DFT results

With r²SCAN, we obtain for Rh2 Ti3 V1 (Cmmm, No. 65) a C$_{44}$ of 73.6 GPa, a C$_{55}$ of 69.4 GPa and a C$_{66}$ of 109 GPa. Calculations on Cl6 K1 Mn1 V1 (P312, No. 149) with r2SCAN+U+rVV10 yield an energy above the convex hull of 17 meV per atom and a mass density of 2.48 g/cm³. With r²SCAN, we obtain for B3 H12 Np1 (Fm$\bar{3}$c, No. 226) an E$_{VBM}$ − E$_{VBM}$(opposite spin) of 3.08 eV and a spin splitting between the conduction band edges of 0.71 eV. With r²SCAN, we obtain for double perovskite Sr$_2$DyRuO$_6$ (remark: 4f levels left out) an energy above the convex hull of 0.0 meV per atom, a mass density of 6.49 g/cm³ and a M$_{tot}$ (excl. 4f) of 0.00 μB per formula unit.